First-principles data

monoclinic Y2GaHf3N3 in #12 by r²SCAN -> unit cell volume (Z = 4) 562.3 Å³, volume per atom 15.62 Å³
wurtzite indium nitride in #186 by r²SCAN -> unit cell volume (4 atoms) 62.58 Å³
Cs3CdH5 in I4/mcm by MACE-MPA-0 (machine-learned potential) -> unit cell volume (Z = 4) 898.0 Å³
tetragonal TaVRh2 in #123 by r²SCAN+SOC -> unit cell volume 58.10 Å³, number of formula units Z 1
Ag2Al6AsP3Te4 in Fmm2 by HSE -> unit cell volume 1635 Å³, number of formula units Z 4, volume per atom 25.55 Å³
tetragonal Zn2InP2 in #139 by DFT-LDA -> unit cell volume 184.2 Å³, number of formula units Z 2
trigonal AcAgCdSb2 in #156 by r²SCAN+rVV10 -> unit cell volume 148.9 Å³, number of atoms in the cell 5, volume per atom 29.78 Å³
MoSi2-type CuZr2 by PET-OMat-S (machine-learned potential) -> unit cell volume 116.5 Å³, number of formula units Z 2, volume per atom 19.42 Å³
orthorhombic Zr2NbCN2 in #44 by GGA-PBEsol -> unit cell volume (Z = 2) 139.4 Å³
dolomite-type SrMg(CO3)2 by r²SCAN -> unit cell volume (hexagonal axes, Z = 3) 343.8 Å³
LaYFe2Ge2Si4 in Amm2 by GGA-PBEsol -> unit cell volume (Z = 2) 330.7 Å³, volume per atom 16.53 Å³
monoclinic In4HgSeS2 in #10 by GGA-PBEsol -> unit cell volume (8 atoms) 187.2 Å³, volume per atom 23.40 Å³
tetragonal In3BN2P2 in #115 by HSE -> unit cell volume (Z = 1) 133.0 Å³
cubic Fe3RuSi4 in #229 by r²SCAN -> unit cell volume 173.3 Å³, number of atoms in the cell 16, volume per atom 10.83 Å³
orthorhombic Sc2Co2SnSi in #42 by GGA-PBEsol -> unit cell volume (24 atoms) 376.7 Å³
Nb2Pd4InGa in Pmmm by r²SCAN -> unit cell volume (8 atoms) 128.2 Å³, volume per atom 16.03 Å³
monoclinic LiBiS in #11 by PET-OMAD-S+D3(BJ) (machine-learned potential) -> unit cell volume (Z = 2) 132.9 Å³
GaSc2Au in Fm-3m by GGA-PBEsol -> unit cell volume 300.2 Å³, number of atoms in the cell 16, volume per atom 18.76 Å³
GaAl3N3Sb in Cm by HSE -> unit cell volume 246.5 Å³, number of formula units Z 2
Fe4Ir in I4/m by r²SCAN -> unit cell volume 124.6 Å³, number of atoms in the cell 10
monoclinic silver(II) sulfate (AgSO4) in #11 by r²SCAN -> unit cell volume 158.4 Å³, number of formula units Z 2
monoclinic FeBi2F8 in #12 by r²SCAN+rVV10 -> unit cell volume 314.3 Å³, number of atoms in the cell 22
In5GaTe8 in I-4 by r²SCAN -> unit cell volume 931.3 Å³, number of atoms in the cell 28
trigonal InAl5As3Bi3 in #156 by HISS -> unit cell volume (Z = 1) 333.2 Å³
tetragonal Mg2Sc3Ag in #123 by GGA-PBEsol -> unit cell volume 128.3 Å³, number of formula units Z 1
rhombohedral Mg2B2N in #166 by r²SCAN -> unit cell volume (hexagonal axes, Z = 3) 151.2 Å³
tetragonal TiTa2Ru5Al2 in #123 by r²SCAN -> unit cell volume (Z = 1) 145.6 Å³
hexagonal VSiC2 in #186 by GGA-PBEsol -> unit cell volume (Z = 2) 86.54 Å³, volume per atom 10.82 Å³
A15 Nb3Si in #223 by GGA-PBE -> unit cell volume 133.6 Å³, number of atoms in the cell 8
θ-Fe4Al13 in #12 by r²SCAN+D3 -> unit cell volume (102 atoms) 1423 Å³
trigonal InGa2SbBi2 in #156 by vdW-DF-cx -> unit cell volume 202.6 Å³, number of formula units Z 1
hexagonal LaPd2Ga3 in #191 by r²SCAN+rVV10 -> unit cell volume (6 atoms) 108.7 Å³